First-principles data

| Formula | Symmetry | Functional | Result |
|---|---|---|---|
| CdPd3O4 (cadmium palladium oxide) | Pm-3n | r2SCAN | unit cell volume (Z = 2) 190.9 Å³ |
| intermetallic LaCo3Al2 | P6/mmm | PBEsol | unit cell volume (6 atoms) 89.91 Å³; volume per atom 14.99 Å³ |
| Sr2Bi2O2S3 | C2/m | HSE06 | unit cell volume 411.5 Å³; number of atoms in the cell 18 |
| Ag2HfI2Cl4 | P-1 | r2SCAN+rVV10 | cell volume 250.5 Å³; number of formula units Z 1 |
| NaLiTe (sodium lithium telluride) | Pnma | HSE06 | cell volume 292.3 Å³; number of formula units Z 4 |
| Na3LiCr2O8 | Amm2 | PET-OMAD-S (machine-learned potential) | unit cell volume (28 atoms) 370.9 Å³ |
| cuprous aluminate | R3m | PBEsol | volume of the unit cell (hexagonal axes, Z = 3) 132.0 Å³ |
| HfAg2In | Fm-3m | PBEsol | volume of the unit cell (Z = 4) 296.0 Å³ |
| ordered Sc1.5Al0.5BN3 | Cm | MACE-MPA-0 (machine-learned potential) | unit cell volume 287.3 Å³; number of atoms in the cell 24 |
| MgGa2Te4 (magnesium gallium telluride) | C2 | r2SCAN | unit cell volume 456.7 Å³; number of atoms in the cell 14; volume per atom 32.62 Å³ |
| SnSiGeO6 | P1 | PET-MAD-S 1.6 (machine-learned potential) | unit cell volume 130.9 Å³; number of atoms in the cell 9 |
| RuCoNiSi6 | P3m1 | PBEsol | unit cell volume 120.3 Å³; number of formula units Z 1; volume per atom 13.37 Å³ |